Simulation summary

## LuBiO3 (R3c)
Boltzmann equation in r²SCAN results
relative coherence contribution to the lattice thermal conductivity at 300 K (BTE, r2SCAN): 10.60 %
κL anisotropy (max/min) at 300 K from the r²SCAN phonon BTE: 1.01
lowest directional κL at 300 K (r2SCAN): 3.47 W/(m·K)
mean relative spectral width of the phonon modes at 300 K from Boltzmann transport theory at the r²SCAN level: 4.10 %
κl,avg (300 K, phonon BTE, r2SCAN): 3.48 W/(m·K)

## InSiSe3 (P-31m)
Boltzmann equation in r²SCAN+rVV10 results
relative coherence contribution to the lattice thermal conductivity at 300 K (BTE, r2SCAN): 3.58 %
κL anisotropy (max/min) at 300 K from the r²SCAN phonon BTE: 2.76
r2SCAN BTE phonon thermal conductivity κph in the direction of poorest heat conduction at 300 K: 1.54 W/(m·K)
mean relative spectral width of the phonon modes at 300 K from Boltzmann transport theory at the r²SCAN level: 1.78 %
κl,avg (300 K, phonon BTE, r2SCAN): 3.35 W/(m·K)

## ilmenite-type CdGeO3
Boltzmann equation in r²SCAN results
relative coherence contribution to the lattice thermal conductivity at 300 K (BTE, r2SCAN): 3.00 %
κL anisotropy (max/min) at 300 K from the r²SCAN phonon BTE: 1.31
r2SCAN BTE phonon thermal conductivity κph in the direction of poorest heat conduction at 300 K: 7.36 W/(m·K)
mean relative spectral width of the phonon modes at 300 K from Boltzmann transport theory at the r²SCAN level: 1.80 %
κl,avg (300 K, phonon BTE, r2SCAN): 8.87 W/(m·K)
mean phonon thermal conductivity κph at 300 K and 20 nm grain size calculated with the r2SCAN functional: 3.3 W/(m·K)

## ZnGaAsS (R3m)
Boltzmann equation in r²SCAN+rVV10 results
relative coherence contribution to the lattice thermal conductivity at 300 K (BTE, r2SCAN): 1.00 %
κL anisotropy (max/min) at 300 K from the r²SCAN phonon BTE: 1.05
r2SCAN BTE phonon thermal conductivity κph in the direction of poorest heat conduction at 300 K: 21.67 W/(m·K)
mean relative spectral width of the phonon modes at 300 K from Boltzmann transport theory at the r²SCAN level: 1.40 %
average lattice thermal conductivity at 300 K (r2SCAN+rVV10): 22.4 W/(m·K)